Within r2SCAN meta-GGA, orthorhombic As3 Ge3 Rb1 (space group Pnma) is found to have a net spin moment of 0.00 μB/atom.

Within r2SCAN meta-GGA, orthorhombic Ge2 Ni3 Zr1 (space group Pnma) is found to have a net spin moment of 0.00 μB/atom.

Within r2SCAN meta-GGA, trigonal S2 Se2 Sn1 V1 (space group P-3m1) is found to have a net spin moment of 0.17 μB/atom.

Within HSE06 hybrid DFT, V3CoGaTe8 (space group R3m) (remark: doubtful: the cell's symmetry or starting geometry may have kept it from a lower structure) is found to have a net spin moment of 0.40 μB/atom.

orthorhombic N1 Sb2 Zr6 (space group Amm2) was studied in r2SCAN meta-GGA, where its net spin moment equals 0.10 μB/atom.

Within r2SCAN meta-GGA, tau-boride Zr₂Ni₂₁B₆ is found to have a net spin moment of 0.00 μB/atom.

Rb2ReI2Br4 (space group I4/m) was studied in r²SCAN+rVV10, where its net spin moment equals 0.00 μB/atom.

Within DFT-LDA, pyrophanite (MnTiO3) (space group R-3) (remark: in its own antiferromagnetic order) is found to have a net spin moment of 0.00 μB/atom.

Within HSE06+D3, orthorhombic Ho2 Po1 S2 (space group Immm) (remark: 4f moments left out) is found to have a net spin moment of 0.00 μB/atom.

CaNi2Al (space group Pmma) was studied in r2SCAN meta-GGA, where its net spin moment equals 0.00 μB/atom.

HgCd2Te3 (space group P3m1) was studied in r2SCAN meta-GGA, where its net spin moment equals 0.00 μB/atom.

rhombohedral Mn1 S8 Ti3 (space group R-3m) was studied in r²SCAN+rVV10, where its net spin moment equals 0.00 μB/atom.

Within DFT (PBEsol), orthorhombic C1 Co3 Si1 (space group Cmcm) (remark: the magnetic order is undecided) is found to have a net spin moment of 0.03 μB/atom.

monoclinic Mg2 N3 Nb1 (space group C2/c) was studied in r2SCAN meta-GGA, where its net spin moment equals 0.00 μB/atom.

rhombohedral Br1 Cd4 Cl4 F2 H1 O1 (space group R-3m) was studied in HSE06+D3, where its net spin moment equals 0.00 μB/atom.

triclinic Cl3 Co1 I1 Mn1 (space group P1) was studied in DFT-LDA (remark: not the ground state), where its net spin moment equals 1.33 μB/atom.

Within r²SCAN+rVV10, cubic Pu1 Rb2 Se6 U1 (space group Fm-3m) is found to have a net spin moment of 0.40 μB/atom.

monoclinic F5 Li2 Mn1 (space group C2/c) was studied in r²SCAN+U, where its net spin moment equals 0.00 μB/atom.

Within DFT (PBEsol), cubic Co4 Ge3 Mo4 Si1 (space group P-43m) is found to have a net spin moment of 0.24 μB/atom.

CaIrSi (space group Pnma) was studied in DFT (PBEsol), where its net spin moment equals 0.00 μB/atom.

orthorhombic Ir1 Pd5 (space group Cmmm) was studied in r2SCAN meta-GGA, where its net spin moment equals 0.23 μB/atom.

Within r2SCAN meta-GGA, cubic La1 O6 Os1 Ra2 (space group Fm-3m) (biaxially strained by +1% in the (001) plane) is found to have a net spin moment of 0.30 μB/atom.

orthorhombic Cr1 O3 Si1 (space group Fmmm) was studied in r²SCAN+U, where its net spin moment equals 0.00 μB/atom.

Within r²SCAN+rVV10, tetragonal Ba2 H1 Lu1 O3 (space group P4/nmm) is found to have a net spin moment of 0.00 μB/atom.

Tl2CeP2S7 (space group P21/c) was studied in MS2 (remark: in its own antiferromagnetic order), where its net spin moment equals 0.00 μB/atom.

trigonal Ba2 Cu2 K1 Rb3 (space group P-3m1) was studied in r2SCAN meta-GGA, where its net spin moment equals 0.00 μB/atom.

Within DFT (PBE), covellite CuS is found to have a net spin moment of 0.00 μB/atom.

A (010) film of RuIrCo3 (about 7 Å thick (on the ordered crystal's own axes)) was studied in r2SCAN meta-GGA, where its net spin moment equals 1.58 μB/atom.

Within r2SCAN meta-GGA, tetragonal As4 Ca2 Ir1 Ni3 (space group P-4m2) is found to have a net spin moment of 0.08 μB/atom.

Fe5Ni6Zn (space group Immm) was studied in r2SCAN meta-GGA, where its net spin moment equals 1.53 μB/atom.

Within r2SCAN meta-GGA, monoclinic Co2 Ge5 Mn3 (space group C2/m) is found to have a net spin moment of 0.00 μB/atom.

Pb2MnO3 (space group P-3m1) was studied in r2SCAN meta-GGA, where its net spin moment equals 0.67 μB/atom.